DFT results

r²SCAN run on K2SO3 in P-3m1 finished: electric field gradient V_zz at S = -19.0 ×10²¹ V/m², electric field gradient asymmetry η at the sulfur nucleus = 0.00, magnitude of the S quadrupole coupling constant = 31.9 MHz, highest S NQR frequency = 15.9 MHz, electric field gradient V_zz at O = 11.9 ×10²¹ V/m², electric field gradient asymmetry η at the oxygen nucleus = 0.08
r2SCAN+rVV10 run on Pb6Se5 in C2/m (remark: metallic, and in good metals electrons carry most of the heat) finished: K/μ = 2.39, speed of longitudinal sound waves = 2.80 km s⁻¹, speed of sound (transverse waves) = 1.45 km s⁻¹, v_m = 1.63 km s⁻¹, Debye temperature (Θ_D) = 156 K, minimal lattice thermal conductivity (k_min) = 0.33 W/m·K
r2SCAN with HSE06 band edges run on In3GaP4 in P-43m, Eu_In center, defect formation energy minimized over growth conditions finished: defect formation energy of the +1 charge state for E_F at the valence band edge = 2.44 eV, defect formation energy of the 0 charge state for E_F at the valence band edge = 2.08 eV, defect formation energy of the -1 charge state for E_F at the valence band edge = 2.94 eV
r²SCAN run on Ba8Ca3Nb5O24 in I4/mmm finished: density = 5.74 g/cm3
r2SCAN+rVV10 run on calcite-type AlBO3 finished: net magnetization = 0.00 μB per atom
r²SCAN run on CdBeS2 in I-42d finished: energy above the convex hull = 36 meV atom⁻¹, cohesive energy of the solid = 3.67 eV/atom, density = 4.04 g/cm3
HSE06+BSE run on LiNbO3-type MgTiO3 finished: binding energy E_bind of the lowest momentum-direct exciton = 0.914 eV, E_X (lowest bright state) = 4.457 eV, BSE refractive index at 589 nm = 2.299 [measured: MgTiO3 (geikielite (hexagonal), R-3): refractive index = 2.19 (mean index)]
r²SCAN run on Nb2NiOsSn2 in I-42d finished: r2SCAN E_g w/o SOC = 0.37 eV
r²SCAN run on Mg4PtSn in C2/c finished: atomic volume = 21.9 Å3/atom
r2SCAN+rVV10 run on TaN (10-11) (P-62m) on Ir2P (110) finished: ideal work of separation = 3.42 J/m^2, shortest interatomic distance across the interface = 1.98 angstrom, interfacial contact potential = -1.11 eV
r2SCAN+rVV10 with HSE06 band edges run on film of Ba2ZrS4 (001) on ZnTiO3 (10-14) finished: valence band offset ΔE_v (positive if lower in ZnTiO3) = 2.03 eV, conduction band offset ΔE_c (positive if lower in ZnTiO3) = -1.37 eV
r²SCAN run on W2B in I4/mcm finished: total DOS at the Fermi energy calculated with SOC = 0.53 per eV per atom, cohesive energy with SOC = 7.39 eV/atom